Simulation summary

When monoclinic C₈H₆Cl₂Cu₂N₄ (P2₁/c, No. 14) is calculated with HSE06, the computed lowest direct bandgap is 1.78 eV and the computed SOC-corrected band gap is 1.68 eV. When tetragonal Cs₂USeBr₅ (I4mm, No. 107) is calculated with HSE06, the computed lowest direct bandgap is 2.40 eV. We ran HSE06 on triclinic Cs₁₃Nb₂In₆As₁₀ (P1̄, No. 2) and found that its computed lowest direct bandgap is 0.70 eV. We ran HSE06 on rhombohedral Nb₂MoSe₄S₂ (R3m, No. 160) and found that its computed lowest direct bandgap is 0.34 eV. We ran HSE06 on tetragonal Sr₂CuO₂I₂ (I4/mmm, No. 139) and found that its computed lowest direct bandgap is 2.36 eV and its computed SOC-corrected band gap is 2.25 eV. When Cs2KHfOF5 (I4mm) is calculated with HSE06, the computed lowest direct bandgap is 6.38 eV, the computed SOC-corrected band gap is 6.35 eV and the computed spin-orbit-corrected direct band-gap energy is 6.35 eV. We ran HSE06 on trigonal Ca₄NH₅ (P3̄m1, No. 164) and found that its computed lowest direct bandgap is 1.34 eV. We ran HSE06 on monoclinic K₃ScU₂Se₆ (C2/m, No. 12) and found that its computed lowest direct bandgap is 0.89 eV.